First-principles data

Boltzmann equation in the hybrid HSE06 predicts that X2-Y$_{2}$SiO$_{5}$ (temperature: 300, grain: 1) has an average κ$_{L}$ at 300 K (HSE06, BTE) of 3.83 W m-1 K-1, a smallest principal value of the HSE06 BTE lattice thermal conductivity tensor at 300 K of 3.57 W m-1 K-1, a highest-to-lowest directional ratio of lattice thermal conductivity κ$_{l}$ at 300 K obtained by solving the BTE with HSE06 of 1.11, a mode-averaged relative phonon linewidth ⟨Γ/ω⟩ (HSE06 + BTE, 300 K) of 1.80 %, a relative coherence contribution to the lattice thermal conductivity at 300 K (BTE, HSE06) of 12.88 % and an average lattice thermal conductivity at 300 K for a grain size of 1 nm (BTE, HSE06) of 0.930 W m-1 K-1. Measurements on Y2SiO5 (C2/c) find a thermal conductivity of 4.4 W/(m K) (monoclinic C2/c, single crystal, 303 K, undoped).
Boltzmann equation in the hybrid HSE06 predicts that cristobalite-type PON (space group No. 24) (temperature: 300) has an average κ$_{L}$ at 300 K (HSE06, BTE) of 52.79 W m-1 K-1, a smallest principal value of the HSE06 BTE lattice thermal conductivity tensor at 300 K of 46.83 W m-1 K-1, a highest-to-lowest directional ratio of lattice thermal conductivity κ$_{l}$ at 300 K obtained by solving the BTE with HSE06 of 1.25, a mode-averaged relative phonon linewidth ⟨Γ/ω⟩ (HSE06 + BTE, 300 K) of 0.70 % and a relative coherence contribution to the lattice thermal conductivity at 300 K (BTE, HSE06) of 0.00 %.
Boltzmann equation in the hybrid HSE06 predicts that Ca$_{2}$HgAsP (space group No. 36) (temperature: 300) has an average κ$_{L}$ at 300 K (HSE06, BTE) of 0.76 W m-1 K-1, a smallest principal value of the HSE06 BTE lattice thermal conductivity tensor at 300 K of 0.53 W m-1 K-1, a highest-to-lowest directional ratio of lattice thermal conductivity κ$_{l}$ at 300 K obtained by solving the BTE with HSE06 of 1.82, a mode-averaged relative phonon linewidth ⟨Γ/ω⟩ (HSE06 + BTE, 300 K) of 5.80 % and a relative coherence contribution to the lattice thermal conductivity at 300 K (BTE, HSE06) of 24.11 %.
Boltzmann equation in the hybrid HSE06 gives Ba$_{3}$Lu$_{4}$O$_{9}$ (space group No. 146) (temperature: 300) an average κ$_{L}$ at 300 K (HSE06, BTE) of 1.45 W m-1 K-1, a smallest principal value of the HSE06 BTE lattice thermal conductivity tensor at 300 K of 1.42 W m-1 K-1, a highest-to-lowest directional ratio of lattice thermal conductivity κ$_{l}$ at 300 K obtained by solving the BTE with HSE06 of 1.07, a mode-averaged relative phonon linewidth ⟨Γ/ω⟩ (HSE06 + BTE, 300 K) of 6.78 % and a relative coherence contribution to the lattice thermal conductivity at 300 K (BTE, HSE06) of 35.58 %.
Boltzmann equation in the hybrid HSE06 gives PbThMo$_{10}$Re$_{2}$Se$_{6}$S$_{10}$ (space group No. 2) (temperature: 300) an average κ$_{L}$ at 300 K (HSE06, BTE) of 0.73 W m-1 K-1, a smallest principal value of the HSE06 BTE lattice thermal conductivity tensor at 300 K of 0.60 W m-1 K-1, a highest-to-lowest directional ratio of lattice thermal conductivity κ$_{l}$ at 300 K obtained by solving the BTE with HSE06 of 1.55, a mode-averaged relative phonon linewidth ⟨Γ/ω⟩ (HSE06 + BTE, 300 K) of 2.13 % and a relative coherence contribution to the lattice thermal conductivity at 300 K (BTE, HSE06) of 20.48 %.